the rubidium vanadium chloride RbV4Cl11 (Pmma, orthorhombic) was studied in r2SCAN+U+rVV10, where its E_hull equals 0.0 meV per atom, its electronic DOS g(E_F) equals 0.17 per eV per atom, its unenhanced Sommerfeld coefficient γ equals 6.4 mJ/(mol K²) and its mass density equals 3.01 g/cc. the calcium palladium arsenide Ca3Pd7As4 (C2/m, monoclinic) was studied in r2SCAN meta-GGA, where its E_hull equals 2 meV per atom, its crystal binding energy relative to isolated atoms equals 4.14 eV atom⁻¹, its electronic DOS g(E_F) equals 0.45 per eV per atom, its unenhanced Sommerfeld coefficient γ equals 15.0 mJ/(mol K²) and its mass density equals 7.65 g/cc. Ti2C (Fd-3m) was studied in r2SCAN meta-GGA, where its E_hull equals 5 meV per atom, its crystal binding energy relative to isolated atoms equals 6.41 eV atom⁻¹, its electronic DOS g(E_F) equals 0.38 per eV per atom, its unenhanced Sommerfeld coefficient γ equals 2.67 mJ/(mol K²) and its mass density equals 4.47 g/cc. V2WIr3 intermetallic (P4/mmm, tetragonal) was studied in r2SCAN meta-GGA, where its E_hull equals 41 meV per atom, its crystal binding energy relative to isolated atoms equals 6.91 eV atom⁻¹, its electronic DOS g(E_F) equals 0.85 per eV per atom, its unenhanced Sommerfeld coefficient γ equals 12.00 mJ/(mol K²), its mass density equals 16.96 g/cc and its spin-orbit-corrected formation energy per atom equals -0.458 eV atom⁻¹. ZrInAl intermetallic (I41/amd, tetragonal) was studied in r2SCAN meta-GGA, where its E_hull equals 37 meV per atom, its crystal binding energy relative to isolated atoms equals 4.36 eV atom⁻¹, its electronic DOS g(E_F) equals 0.26 per eV per atom, its unenhanced Sommerfeld coefficient γ equals 1.83 mJ/(mol K²) and its mass density equals 6.47 g/cc. Y5Ir2 intermetallic (C2/c, monoclinic) was studied in r2SCAN meta-GGA, where its E_hull equals 0.0 meV per atom, its crystal binding energy relative to isolated atoms equals 5.66 eV atom⁻¹, its electronic DOS g(E_F) equals 0.92 per eV per atom, its unenhanced Sommerfeld coefficient γ equals 15.12 mJ/(mol K²), its mass density equals 7.45 g/cc and its spin-orbit-corrected formation energy per atom equals -0.679 eV atom⁻¹. GeS3Sc6 (P21/m, monoclinic) was studied in r2SCAN meta-GGA, where its E_hull equals 57 meV per atom, its crystal binding energy relative to isolated atoms equals 5.15 eV atom⁻¹, its electronic DOS g(E_F) equals 0.68 per eV per atom, its unenhanced Sommerfeld coefficient γ equals 16.0 mJ/(mol K²) and its mass density equals 3.67 g/cc. Within r2SCAN+rVV10, Br4Ra4Sb (C2/m, monoclinic) is found to have an E_hull of 100 meV per atom, a crystal binding energy relative to isolated atoms of 3.62 eV atom⁻¹, an electronic DOS g(E_F) of 0.43 per eV per atom, an unenhanced Sommerfeld coefficient γ of 9.18 mJ/(mol K²), a mass density of 5.38 g/cc and a spin-orbit-corrected formation energy per atom of -1.904 eV atom⁻¹. Y2Ag7Al3 (P2/m) was studied in r2SCAN meta-GGA, where its E_hull equals 39 meV per atom, its crystal binding energy relative to isolated atoms equals 3.53 eV atom⁻¹, its electronic DOS g(E_F) equals 0.38 per eV per atom, its unenhanced Sommerfeld coefficient γ equals 10.8 mJ/(mol K²) and its mass density equals 7.29 g/cc. ScCu2Zn10 intermetallic (Fmmm, orthorhombic) was studied in r2SCAN meta-GGA, where its E_hull equals 8 meV per atom, its crystal binding energy relative to isolated atoms equals 2.23 eV atom⁻¹, its electronic DOS g(E_F) equals 0.35 per eV per atom, its unenhanced Sommerfeld coefficient γ equals 10.7 mJ/(mol K²) and its mass density equals 7.41 g/cc. Nb5VMn4 intermetallic (P4/mmm, tetragonal) was studied in r2SCAN meta-GGA, where its E_hull equals 88 meV per atom, its crystal binding energy relative to isolated atoms equals 4.95 eV atom⁻¹, its electronic DOS g(E_F) equals 0.46 per eV per atom, its unenhanced Sommerfeld coefficient γ equals 10.8 mJ/(mol K²) and its mass density equals 8.40 g/cc. Pt2PdIn intermetallic (I-4m2, tetragonal) was studied in r2SCAN meta-GGA, where its E_hull equals 42 meV per atom, its crystal binding energy relative to isolated atoms equals 4.88 eV atom⁻¹, its electronic DOS g(E_F) equals 0.51 per eV per atom, its unenhanced Sommerfeld coefficient γ equals 4.84 mJ/(mol K²), its mass density equals 15.66 g/cc and its spin-orbit-corrected formation energy per atom equals -0.391 eV atom⁻¹. Within r2SCAN+U, SnMoO2 (P2/c) is found to have an E_hull of 75 meV per atom, an electronic DOS g(E_F) of 0.12 per eV per atom, an unenhanced Sommerfeld coefficient γ of 1.12 mJ/(mol K²), a mass density of 6.75 g/cc and a spin-orbit-corrected formation energy per atom of -1.493 eV atom⁻¹. Within r2SCAN meta-GGA, CaPdAl intermetallic (Pnma, orthorhombic) is found to have an E_hull of 0.0 meV per atom, a crystal binding energy relative to isolated atoms of 4.01 eV atom⁻¹, an electronic DOS g(E_F) of 0.42 per eV per atom, an unenhanced Sommerfeld coefficient γ of 2.97 mJ/(mol K²) and a mass density of 4.74 g/cc. SrCaLa2 intermetallic (R3m, rhombohedral) was studied in r2SCAN meta-GGA, where its E_hull equals 36 meV per atom, its crystal binding energy relative to isolated atoms equals 2.90 eV atom⁻¹, its electronic DOS g(E_F) equals 0.79 per eV per atom, its unenhanced Sommerfeld coefficient γ equals 7.44 mJ/(mol K²) and its mass density equals 3.79 g/cc. Hf2Zn3Ga3 intermetallic (Pmmm, orthorhombic) was studied in r2SCAN meta-GGA, where its E_hull equals 0.0 meV per atom, its crystal binding energy relative to isolated atoms equals 3.62 eV atom⁻¹, its electronic DOS g(E_F) equals 0.24 per eV per atom, its unenhanced Sommerfeld coefficient γ equals 4.48 mJ/(mol K²), its mass density equals 9.86 g/cc and its spin-orbit-corrected formation energy per atom equals -0.415 eV atom⁻¹. NbBeBi intermetallic (Cmcm, orthorhombic) was studied in r2SCAN+rVV10, where its E_hull equals 8 meV per atom, its crystal binding energy relative to isolated atoms equals 4.57 eV atom⁻¹, its electronic DOS g(E_F) equals 0.34 per eV per atom, its unenhanced Sommerfeld coefficient γ equals 2.43 mJ/(mol K²), its mass density equals 8.83 g/cc and its spin-orbit-corrected formation energy per atom equals -0.154 eV atom⁻¹. Fe2CoAl intermetallic (Immm, orthorhombic) was studied in r2SCAN meta-GGA, where its E_hull equals 51 meV per atom, its crystal binding energy relative to isolated atoms equals 4.65 eV atom⁻¹, its electronic DOS g(E_F) equals 0.57 per eV per atom, its unenhanced Sommerfeld coefficient γ equals 5.36 mJ/(mol K²) and its mass density equals 6.92 g/cc. Zr9C4O2 (P-3c1) was studied in r2SCAN meta-GGA, where its E_hull equals 106 meV per atom, its crystal binding energy relative to isolated atoms equals 7.11 eV atom⁻¹, its electronic DOS g(E_F) equals 0.71 per eV per atom, its unenhanced Sommerfeld coefficient γ equals 25.2 mJ/(mol K²) and its mass density equals 6.61 g/cc. Ca4GaSn3 intermetallic (Pmm2, orthorhombic) was studied in r2SCAN meta-GGA, where its E_hull equals 7 meV per atom, its crystal binding energy relative to isolated atoms equals 3.34 eV atom⁻¹, its electronic DOS g(E_F) equals 0.24 per eV per atom, its unenhanced Sommerfeld coefficient γ equals 4.56 mJ/(mol K²), its mass density equals 4.14 g/cc and its spin-orbit-corrected formation energy per atom equals -0.720 eV atom⁻¹. Within r2SCAN meta-GGA, Ba2AgAu3Sn4 intermetallic (P-4m2, tetragonal) is found to have an E_hull of 0.0 meV per atom, a crystal binding energy relative to isolated atoms of 3.62 eV atom⁻¹, an electronic DOS g(E_F) of 0.41 per eV per atom, an unenhanced Sommerfeld coefficient γ of 9.6 mJ/(mol K²), a mass density of 9.12 g/cc and a spin-orbit-corrected formation energy per atom of -0.600 eV atom⁻¹. Sr3Ga2Sn2 intermetallic (Immm, orthorhombic) was studied in r2SCAN meta-GGA, where its E_hull equals 0.0 meV per atom, its crystal binding energy relative to isolated atoms equals 3.23 eV atom⁻¹, its electronic DOS g(E_F) equals 0.27 per eV per atom, its unenhanced Sommerfeld coefficient γ equals 4.41 mJ/(mol K²), its mass density equals 4.90 g/cc and its spin-orbit-corrected formation energy per atom equals -0.717 eV atom⁻¹. the strontium nickel phosphide SrNi6P2 (Cmmm, orthorhombic) was studied in r2SCAN meta-GGA, where its E_hull equals 91 meV per atom, its crystal binding energy relative to isolated atoms equals 4.51 eV atom⁻¹, its electronic DOS g(E_F) equals 0.65 per eV per atom, its unenhanced Sommerfeld coefficient γ equals 13.77 mJ/(mol K²) and its mass density equals 6.59 g/cc. Within r2SCAN meta-GGA, Mg3Pt12Zn (P4/mmm) is found to have an E_hull of 0.0 meV per atom, a crystal binding energy relative to isolated atoms of 5.23 eV atom⁻¹, an electronic DOS g(E_F) of 0.92 per eV per atom, an unenhanced Sommerfeld coefficient γ of 34.7 mJ/(mol K²), a mass density of 17.08 g/cc and a spin-orbit-corrected formation energy per atom of -0.533 eV atom⁻¹.